DFT results

rhombohedral RbYS2(11-20)/fluorite CaF2(111) stack by r2SCAN+rVV10 with HSE06 band edges -> valence-band edge of RbYS2 above that of CaF2 4.59 eV, conduction-band edge of RbYS2 above that of CaF2 -1.68 eV
tetragonal ZnSnAs2(110)/orthorhombic Sr2Ta2O7(010) stack by r2SCAN+rVV10 with HSE06 band edges -> valence-band edge of ZnSnAs2 above that of Sr2Ta2O7 3.73 eV, conduction-band edge of ZnSnAs2 above that of Sr2Ta2O7 0.02 eV
cubic Ca3BiN(110)/orthorhombic BaB2Se6(001) stack by r2SCAN+rVV10 with HSE06 band edges -> valence-band edge of Ca3BiN above that of BaB2Se6 1.47 eV, conduction-band edge of Ca3BiN above that of BaB2Se6 -0.411 eV
zircon-type NbBO4(110)/cubic BaO(100) stack by r2SCAN+rVV10 with HSE06 band edges -> valence-band edge of NbBO4 above that of BaO -3.16 eV, conduction-band edge of NbBO4 above that of BaO -2.08 eV
Fd-3m Ge(110) on P-4m2 AlInP2(100) [zincblende (110)], fit 3 by r2SCAN+rVV10 with dielectric-dependent hybrid r2SCAN band edges (remark: this method missed its lab check) -> valence-band edge of Ge above that of AlInP2 1.34 eV, conduction-band edge of Ge above that of AlInP2 -0.42 eV
rock-salt MgO(100)/tetragonal KN3(001) stack by r2SCAN+rVV10 with HSE06 band edges -> valence-band edge of MgO above that of KN3 0.762 eV, conduction-band edge of MgO above that of KN3 1.93 eV
Fm-3m NaCl(100) on P63/mmc CuAlO2(10-10) by r2SCAN+rVV10 with HSE06 band edges -> valence-band edge of NaCl above that of CuAlO2 -2.04 eV, conduction-band edge of NaCl above that of CuAlO2 1.15 eV
trigonal CaMg2N2(0001)/fluorite CaF2(111) stack by r2SCAN+rVV10 with HSE06 band edges -> valence-band edge of CaMg2N2 above that of CaF2 7.33 eV, conduction-band edge of CaMg2N2 above that of CaF2 1.14 eV
tetragonal CdGeAs2(100)/cubic AlAs(100) stack, lattice match 2 by r2SCAN+rVV10 (remark: not checked against measurements) -> valence-band edge of CdGeAs2 above that of AlAs 0.55 eV, conduction-band edge of CdGeAs2 above that of AlAs -1.01 eV
tetragonal CdGeAs2(110)/hexagonal WS2(0001) stack by r2SCAN+rVV10 with HSE06 band edges -> valence-band edge of CdGeAs2 above that of WS2 0.30 eV, conduction-band edge of CdGeAs2 above that of WS2 -0.75 eV
orthorhombic Sr2SnS4(010)/orthorhombic InI(010) stack by r2SCAN+rVV10 with HSE06 band edges -> valence-band edge of Sr2SnS4 above that of InI -1.36 eV, conduction-band edge of Sr2SnS4 above that of InI 0.805 eV
Pmn21 Cu2HgSiS4(010) on P63mc ZnS(10-10) [4H polytype] by r2SCAN+rVV10 with HSE06 band edges -> valence-band edge of Cu2HgSiS4 above that of ZnS 0.617 eV, conduction-band edge of Cu2HgSiS4 above that of ZnS -1.18 eV
cubic ScF3(110)/rhombohedral KPrO2(0001) stack by r2SCAN+rVV10 with HSE06 band edges (remark: 4f levels left out) -> valence-band edge of ScF3 above that of KPrO2 -7.32 eV, conduction-band edge of ScF3 above that of KPrO2 -3.55 eV
rhombohedral BiAlO3(11-20)/cubic K2Pt(110) stack by r2SCAN+rVV10 with HSE06 band edges -> valence-band edge of BiAlO3 above that of K2Pt -1.11 eV, conduction-band edge of BiAlO3 above that of K2Pt 0.744 eV
orthorhombic TlI(010)/orthorhombic BaI2(101) stack, lattice match 2 by r2SCAN+rVV10 with HSE06 band edges -> valence-band edge of TlI above that of BaI2 0.640 eV, conduction-band edge of TlI above that of BaI2 -1.01 eV
tetragonal CuInSe2(110)/tetragonal Ga2AsP(100) [zincblende (110)] stack by HSE (remark: not checked against measurements) -> valence-band edge of CuInSe2 above that of Ga2AsP -0.05 eV, conduction-band edge of CuInSe2 above that of Ga2AsP -1.08 eV